First-principles data

monoclinic FeNiSe4 in C2/m, no. 12 was studied in r2SCAN+rVV10, where its closest Ni–Se contact distance equals 2.38 Å and its closest Fe–Se contact distance equals 2.39 Å. monoclinic N3Nb2V4Zn3 in C2/c, no. 15 was studied in r²SCAN, where its closest V–N contact distance equals 1.93 Å, its closest Nb–N contact distance equals 2.21 Å and its distance between nearest zinc atoms equals 2.53 Å. tetragonal MgPd2Sb2Ti in I-42d, no. 122 was studied in r²SCAN, where its closest Ti–Pd contact distance equals 2.64 Å, its closest Pd–Sb contact distance equals 2.67 Å and its closest Mg–Pd contact distance equals 2.76 Å. Within r²SCAN, La9Y2Sc in P4/mmm is found to have a distance between nearest lanthanum atoms of 3.68 Å, a closest La–Sc contact distance of 3.68 Å and a closest La–Y contact distance of 3.73 Å. tetragonal Pd5SnY in P4/mmm, no. 123 was studied in r²SCAN, where its closest Pd–Sn contact distance equals 2.65 Å and its closest Y–Pd contact distance equals 2.90 Å. Within r2SCAN+rVV10, monoclinic I2S2Sn3 in C2/m, no. 12 is found to have a closest Sn–S contact distance of 2.68 Å and a closest Sn–I contact distance of 3.12 Å. Within r²SCAN, triclinic BO3Sm is found to have a closest B–O contact distance of 1.35 Å and a closest Sm–O contact distance of 2.29 Å. tetragonal BaH4Pd2 in I4_1/a, no. 88 was studied in r²SCAN, where its closest Pd–H contact distance equals 1.73 Å and its closest Ba–H contact distance equals 2.67 Å. Within r²SCAN, tetragonal Ir2MnRh in I-4m2, no. 119 is found to have a closest Mn–Ir contact distance of 2.69 Å and a closest Rh–Ir contact distance of 2.69 Å. Ag7Hf6F31 in R-3 was studied in r²SCAN, where its closest Hf–F contact distance equals 2.05 Å, its closest Ag–F contact distance equals 2.44 Å and its distance between nearest fluorine atoms equals 2.61 Å. cubic Nb6PtTa in Pm-3, no. 200 was studied in r²SCAN, where its distance between nearest niobium atoms equals 2.61 Å, its closest Nb–Pt contact distance equals 2.92 Å and its closest Ta–Nb contact distance equals 2.92 Å. Within r2SCAN+rVV10, monoclinic Ba2KLaS4 in P2/m, no. 10 is found to have a closest La–S contact distance of 2.91 Å, a closest Ba–S contact distance of 3.09 Å and a closest K–S contact distance of 3.10 Å. Within r2SCAN+U, rhombohedral GeLu2NiO6 in R-3, no. 148 is found to have a closest Ge–O contact distance of 1.88 Å, a closest Ni–O contact distance of 2.06 Å and a closest Lu–O contact distance of 2.17 Å. tetragonal LiCa2C3H in P4/mbm, no. 127 was studied in r²SCAN, where its distance between nearest carbon atoms equals 1.32 Å, its closest Li–H contact distance equals 1.87 Å and its closest Ca–H contact distance equals 2.49 Å. monoclinic K3Sb2Se6U in C2/m, no. 12 was studied in r2SCAN+rVV10, where its closest Sb–Se contact distance equals 2.91 Å, its closest U–Se contact distance equals 2.95 Å and its closest K–Se contact distance equals 3.26 Å. Within r²SCAN, tetragonal RhTi5 in P4/mmm, no. 123 is found to have a closest Ti–Rh contact distance of 2.67 Å and a distance between nearest titanium atoms of 2.80 Å.